At the HSE06 with r2SCAN's spin-orbit shift level, Sb2Te3 on MoTeS shows a calculated lower sheet's gap of 1.49 eV and a calculated upper sheet's gap of 0.718 eV. According to HSE06 with r2SCAN's spin-orbit shift, a vertical SnSe2/HfSe3 heterostructure of monolayers has a calculated lower sheet's gap of 1.053 eV and a calculated upper sheet's gap of 1.452 eV. At the HSE06 with r2SCAN's spin-orbit shift level, a vertical MoSSe/PtSSe heterostructure of monolayers shows a calculated lower sheet's gap of 2.111 eV and a calculated upper sheet's gap of 1.938 eV. At the HSE06 with r2SCAN's spin-orbit shift level, a vertical MoTeS/WSTe heterostructure of monolayers (remark: unreliable, as it has next to no gap) shows a calculated lower sheet's gap of 1.65 eV and a calculated upper sheet's gap of 1.49 eV. According to HSE06 with r2SCAN's spin-orbit shift, a vertical PtTeS/MoTeS heterostructure of monolayers has a calculated lower sheet's gap of 1.49 eV and a calculated upper sheet's gap of 1.23 eV.